Computed values

## hexagonal CoInLa₃ (space group P6₃/mmc)
r²SCAN results
unscreened plasma frequency: 2.80 eV
r.m.s. Fermi speed: 3.46 ×10⁵ m/s
interconnect figure of merit ρλ: 22.9 ×10⁻¹⁶ Ω m²
min. plasma freq.: 2.33 eV
maximum plasma energy ħω_p: 3.57 eV
ρλ along the most favorable axis: 14.8 ×10⁻¹⁶ Ω m²